Computed values

We ran r2SCAN+rVV10 on In₁₅Sb₅Se₈₀ glass (remark: a learned potential made the glass) and found that its S_vib(300 K) is 5.27 k_B per atom and its phonon zero-point energy is 23.4 meV atom⁻¹.
When Ge₂₂Se₂₃Te₅₅ glass is calculated with r2SCAN+rVV10 (remark: a learned potential made the glass), the S_vib(300 K) is 5.56 k_B per atom and the phonon zero-point energy is 21.9 meV atom⁻¹.